SnPtCoSc (F-43m, #216); DFT (r2SCAN); unit cell volume: 266.4 Å³; number of formula units Z: 4
Sc2AcTmO6 (Pmc21, #26); DFT (r2SCAN); unit-cell volume: 258.4 Å³; number of atoms in the cell: 20
CuCo2 (P-3m1, #164); MEAM (force field); cell volume V (3 atoms): 34.17 Å³; volume per atom: 11.39 Å³
Mn2ZnF6 (C2/m, #12); DFT (PBE); unit cell volume (Z = 4): 470.9 Å³
Cd3SSe2 (P63mc, #186); hybrid DFT (HSE06); unit cell volume (12 atoms): 333.7 Å³
alpha-Cr; DFT (PBE); unit-cell volume: 23.10 Å³; number of atoms in the cell: 2
AlAgSe2 (P-4m2, #115); hybrid DFT (HSE06); conventional cell volume: 98.90 Å³; number of atoms in the cell: 4
TiSeTe (P-6m2, #187); optB88-vdW; unit cell volume: 151.7 Å³; number of atoms in the cell: 6; volume per atom: 25.28 Å³